DFT results

the rubidium strontium niobium oxide RbSrNbO4 (P2_1/m) was studied in r2SCAN shifted to the HSE06 gap, where its refractive index at 589 nm for light polarized along b equals 1.69, its n (λ = 589 nm, E nearly ⊥ ab) equals 1.71 and its refractive index for 589 nm light polarised at an angle of 3° to the a-axis equals 1.78.
C7H6BrN3O (P-1) was studied in r2SCAN+rVV10 shifted to the HSE06 gap, where its refractive index for 589 nm light polarised at an angle of 44° to the a-axis equals 1.54, its refractive index at 589 nm at 54° to the c axis equals 1.88 and its refractive index at 589 nm in a direction 33° from the b axis equals 2.22.
Within r2SCAN+rVV10 shifted to the HSE06 gap, the sodium lead mercury chloride Na2PbHgCl6 (R3) is found to have a n⊥c (λ = 589 nm) of 1.96 and a refractive index along the c axis at 589 nm of 1.95.
K4Pm3AcO8 (R-3m) was studied in r2SCAN shifted to the HSE06 gap, where its n⊥c (λ = 589 nm) equals 1.90 and its refractive index along the c axis at 589 nm equals 1.80.
the zinc beryllium sulfide ZnBeS2 (I-42d) was studied in r2SCAN shifted to the HSE06 gap, where its n⊥c (λ = 589 nm) equals 2.35 and its refractive index along the c axis at 589 nm equals 2.32.
Within r2SCAN+rVV10 shifted to the HSE06 gap, the rubidium potassium thallium chloride RbKTlCl3 (P2_1/m) is found to have a refractive index at 589 nm for light polarized along b of 1.77, a refractive index for 589 nm light polarised at an angle of 24° to the a-axis of 1.78 and a refractive index at 589 nm at 10° to the c axis of 1.80.
Within r2SCAN shifted to the HSE06 gap, K2EuNb5O15 (Pbam) is found to have an a-axis refractive index at 589 nm of 2.19, a refractive index at 589 nm for light polarized along b of 2.17 and a refractive index along the c axis at 589 nm of 2.22.
the copper manganese bromide CuMn2Br5 (Cm) was studied in r2SCAN+U+rVV10 shifted to the HSE06 gap, where its refractive index for 589 nm light polarised at an angle of 7° to the a-axis equals 1.81, its n (λ = 589 nm, E nearly ⊥ ab) equals 1.89 and its refractive index at 589 nm for light polarized along b equals 1.91.
TaRb3TeSe3 (R3m) was studied in r2SCAN+rVV10 shifted to the HSE06 gap, where its n⊥c (λ = 589 nm) equals 2.31 and its refractive index along the c axis at 589 nm equals 2.36.
Rb3Mn2Br5Cl2 (I4/mmm) was studied in r2SCAN+U+rVV10 shifted to the HSE06 gap, where its n⊥c (λ = 589 nm) equals 1.81 and its refractive index along the c axis at 589 nm equals 1.79.
TcSe2O6 (P2_1/c) was studied in r2SCAN shifted to the HSE06 gap, where its refractive index at 589 nm for light polarized along b equals 1.97, its n (λ = 589 nm, E nearly ⊥ ab) equals 1.98 and its refractive index for 589 nm light polarised at an angle of 4° to the a-axis equals 2.14.
Within r2SCAN shifted to the HSE06 gap, scheelite-type ZrSiO4 is found to have a n⊥c (λ = 589 nm) of 2.00 and a refractive index along the c axis at 589 nm of 1.98. Experiment gives ZrSiO4 (zircon, I41/amd) a refractive index of 1.924 (at 589 nm, in the basal plane, synthetic) and a refractive index of 1.95 (single crystal, at 589 nm, along c, natural, 1.61 wt% HfO2).